{"compound": "CuIBr3", "space_group": "P-1", "method": "r2SCAN+rVV10", "mean Bader charge (Cu) [e]": 0.80, "mean Bader charge (I) [e]": 0.25, "mean Bader charge (Br) [e]": -0.35}
{"compound": "Ta2NiRuSn2", "space_group": "I-42d", "method": "r2SCAN with spin–orbit coupling", "remark": "The undoped crystal's own electrons and holes change the coefficient by 10 μV/K or more up to 10¹⁹ per cm³ at 600 K and up to 10²⁰ at 900 K, and the second set's often at heavier doping and lower temperature too. Those values, of which some even have their sign reversed, hang on the gap, and on giving electrons and holes the same relaxation time. HSE06 gives these bands a gap of 0.64 eV", "undoped conductivity over relaxation time (a, 300 K) [×10¹⁸ per Ω m s]": 0.00051, "undoped conductivity over relaxation time (a, 600 K) [×10¹⁸ per Ω m s]": 0.085, "undoped conductivity over relaxation time (a, 900 K) [×10¹⁸ per Ω m s]": 0.67, "undoped conductivity over relaxation time (c, 300 K) [×10¹⁸ per Ω m s]": 0.00034, "undoped conductivity over relaxation time (c, 600 K) [×10¹⁸ per Ω m s]": 0.053, "undoped conductivity over relaxation time (c, 900 K) [×10¹⁸ per Ω m s]": 0.37}